DFT results

When InGa₃N₂As₂ (P3m1) is calculated with PBEsol+D3(BJ), the volume of the conventional unit cell is 137.0 Å³, the number of formula units Z is 1 and the volume per atom is 17.13 Å³.

We ran PBE on DyFe6Sn6 (Cmcm) and found that its volume of the unit cell (Z = 4) is 910.5 Å³.

We ran r2SCAN on CsCuZrS₃ (cesium copper zirconium sulfide) (Cmcm) and found that its cell volume is 579.1 Å³, its number of atoms in the cell is 24 and its volume per atom is 24.13 Å³.

When Li₂CrO₂ (lithium chromium oxide) (P3̄m1) is calculated with r2SCAN (remark: not the ground state), the cell volume (Z = 1) is 63.74 Å³.

When intermetallic TiRh₃Al₂ (Immm) is calculated with r2SCAN, the cell volume is 330.0 Å³ and the number of formula units Z is 4.

We ran PET-OMat-S (machine-learned potential) on ZrTi₃Co₂Si₂ (zirconium titanium cobalt silicide) (Pm) and found that its unit cell volume is 121.6 Å³ and its number of formula units Z is 1.

We ran r2SCAN on CaThB₈ (calcium thorium boride) (Cmmm) and found that its unit cell volume (40 atoms) is 424.4 Å³.

When diamond-cubic Ge (Fd3̄m) is calculated with PBEsol, the unit-cell volume is 182.5 Å³ and the number of atoms in the cell is 8.

When K₅LiIn₂NHS₅ (P1̄) is calculated with r2SCAN+rVV10, the cell volume (Z = 2) is 746.4 Å³.

When matlockite-type CaFCl is calculated with PBEsol, the unit cell volume (6 atoms) is 100.4 Å³.

When HgSnCO (R3m) is calculated with SevenNet-l3i5 (machine-learned potential), the volume of the unit cell (hexagonal axes) is 207.3 Å³ and the number of atoms in the cell is 12.

When MgHg2S3 (I-4m2) is calculated with PBE, the cell volume is 311.5 Å³ and the number of formula units Z is 2.